| compound | symmetry | theory | heat capacity at 50 K and constant volume [J/(mol K)] | heat capacity at 100 K and constant volume [J/(mol K)] | heat capacity at 200 K and constant volume [J/(mol K)] | heat capacity at 298 K and constant volume [J/(mol K)] | heat capacity at 600 K and constant volume [J/(mol K)] | heat capacity at 1000 K and constant volume [J/(mol K)] |
|---|---|---|---|---|---|---|---|---|
| L21 Cu₂ZrAl | - | r²SCAN | 27.2 | 60.8 | 86.4 | 93.2 | 98.0 | 99.2 |
| zirconium vanadium phosphide ZrVP | Pnma | r²SCAN | 6.9 | 29.4 | 56.1 | 65.1 | 72.3 | 73.8 |
| manganese indium chromium selenide Mn₂InCr₃Se₈ | R-3m | r²SCAN | 99 | 223 | 307 | 329 | 344 | 347 |
| monoclinic Ta₆S | - | r²SCAN | 57.4 | 116.2 | 153.3 | 164.5 | 172.2 | 173.6 |
| cesium sodium molybdenum bromide Cs₂NaMoBr₆ | Fm-3m | r2SCAN+U+rVV10 | 145 | 204 | 235 | 243 | 248 | 249 |
| zinc nickel fluoride ZnNiF₆ | R-3 | r2SCAN+U | 24.8 | 69.6 | 129.6 | 159.2 | 187.2 | 195.2 |
| BiMgIrO6 | P-31c | r²SCAN | 26.1 | 65.7 | 135.0 | 171.9 | 208.8 | 218.7 |
| potassium nickel(IV) periodate (KNiIO6) | P312 | r²SCAN | 25.2 | 62.1 | 122.4 | 161.1 | 204.3 | 216.9 |
| Gd4Zr3O12 | P-1 | r²SCAN | 59 | 160 | 306 | 378 | 445 | 464 |
| Hg₂Ge₂AsP₃ | C2 | r²SCAN | 64.8 | 112.8 | 164.0 | 181.6 | 194.4 | 197.6 |
| scandium(III) selenide (Sc2Se3) | C2/c | r²SCAN | 37.0 | 81.0 | 110.0 | 118.0 | 123.0 | 124.0 |
| Ag₂SnTeSe₂ | Cmc2₁ | r2SCAN+rVV10 | 76.8 | 117.6 | 139.8 | 145.2 | 148.2 | 149.4 |
| Sc₃AsTe₃ | P6₃/m | r2SCAN+rVV10 | 60.9 | 120.4 | 156.8 | 166.6 | 172.2 | 173.6 |
| mercury cadmium sulfide Hg₃CdS₄ | I-42m | r2SCAN+rVV10 | 84.8 | 129.6 | 173.6 | 187.2 | 196.0 | 198.4 |
| Na2Cu(NO3)4 | P21/c | r²SCAN | 95 | 182 | 256 | 302 | 393 | 437 |
| barium titanium antimonide Ba₄TiSb₄ | P4₂/nmc | r2SCAN+rVV10 | 131.4 | 186.3 | 212.4 | 218.7 | 223.2 | 224.1 |